monoclinic ordered InSe₀.₅S₀.₅ (Cm), isolated sheet, 2 layers by PET-MAD-S 1.6+D3(BJ) (machine-learned potential) -> energy of cleavage 0.31 J/m²